[LDA] triclinic Ga₆Al₂P₇Sb (P1), neutral P vacancy (site 5 of 7), supercell of 32 atoms (remark: doubtful): net spin moment of the cell = 0.411 μB, largest spin moment on one atom = 0.138 μB
[r2SCAN] monoclinic Y₆ScInN₈ (P2/m), neutral Y vacancy (site 4 of 4), supercell of 32 atoms: net spin moment of the cell = 2.967 μB, largest spin moment on one atom = 0.281 μB